First-principles data

[PET-OMAD-S (machine-learned potential)] MgSe4Te2Zn5 (space group #157): cell volume V (Z = 1) = 298.2 Å³, volume per atom = 24.85 Å³
[HSE06] LaSiZn (space group #22): cell volume V = 538.4 Å³, number of formula units Z = 8
[r2SCAN] AgInSe2 (space group #12): cell volume V = 180.6 Å³, number of formula units Z = 2
[PBE] Ti6Co3Al7 (space group Pmm2): cell volume V = 235.7 Å³, number of atoms in the cell = 16, volume per atom = 14.73 Å³
[PBEsol] Ga3Ge2Y3Zn (space group #189): cell volume V = 174.9 Å³, number of atoms in the cell = 9
[r2SCAN] Ni2ScSn (space group #194): cell volume V (Z = 2) = 126.2 Å³
[PET-OMat-S (machine-learned potential)] AuGa2La3 (space group #123): cell volume V = 161.6 Å³, number of formula units Z = 1, volume per atom = 26.93 Å³
[SevenNet-l3i5 (machine-learned potential)] Rh4W (space group #87): cell volume V (10 atoms) = 145.4 Å³, volume per atom = 14.54 Å³
[HISS] ordered SnSe0.75Te0.25 (space group #166): cell volume V (hexagonal axes, 24 atoms) = 676.6 Å³
[HSEsol] K6S5 (space group P31m): cell volume V = 337.5 Å³, number of formula units Z = 1, volume per atom = 30.68 Å³
[BLYP] AsMgRb (space group #129): cell volume V = 187.3 Å³, number of formula units Z = 2
[r2SCAN] P2ScTi (space group #123): cell volume V = 68.06 Å³, number of formula units Z = 1